Al3P4S12ScSe4 in P1, No. 1
functional: DFT (r2SCAN)
volume of the unit cell: 577.6 Å³
number of atoms in the cell: 24
volume per atom: 24.07 Å³

FePt3B4 in Pmm2
functional: MACE-MPA-0 (machine-learned potential)
volume of the conventional unit cell: 83.41 Å³
number of formula units Z: 1

wurtzite BeO in P6_3mc, No. 186
functional: r2SCAN+D3(BJ)-ATM
volume of the unit cell: 27.21 Å³
number of atoms in the cell: 4
volume per atom: 6.804 Å³

LuO3Sb in R-3, No. 148
functional: MACE-MPA-0+D3(BJ) (machine-learned potential)
volume of the unit cell (hexagonal axes, 30 atoms): 460.3 Å³

Zr4PtPd3Si2Ge2 in Pm
functional: PET-OMat-S (machine-learned potential)
unit cell volume (Z = 1): 203.8 Å³
volume per atom: 16.98 Å³

manganese iron oxide Mn2FeO3 in Ibam, No. 72
functional: DFT (r2SCAN)
unit cell volume: 310.8 Å³
number of formula units Z: 4

Mn4C3N in P-6m2
functional: DFT (r2SCAN)
cell volume (Z = 1): 61.76 Å³

Zr5Al2SiN in Cc
functional: DFT (r2SCAN)
conventional cell volume: 645.5 Å³
number of atoms in the cell: 36
volume per atom: 17.93 Å³

Sc2Nb2AuAg in Cm
functional: SevenNet-0 (machine-learned potential)
volume of the unit cell: 233.7 Å³
number of formula units Z: 2

BIn3P4 in Imm2, No. 44
functional: DFT (PBEsol)
unit cell volume: 359.0 Å³
number of formula units Z: 2

NaGdS2 in R-3m
functional: DFT (PBEsol)
conventional cell volume (hexagonal axes, Z = 3): 270.7 Å³

ThCr2Si2-type Co2P2Sr
functional: DFT (r2SCAN)
unit cell volume: 164.7 Å³
number of formula units Z: 2